At the r²SCAN level, Mg2IrH5 (I4mm, tetragonal) shows a mean atomic volume of 9.1 Å³/atom.
According to AM05, TiPdCuIn (F-43m, cubic) has a mean atomic volume of 15.4 Å³/atom.